First-principles data

Task: estimate the r2SCAN+rVV10, calibrated result for Cs$_{2}$SnH$_{2}$F$_{4}$ in I4/mmm.
Answer: ¹¹⁹Sn Mössbauer isomer shift 0.76 mm/s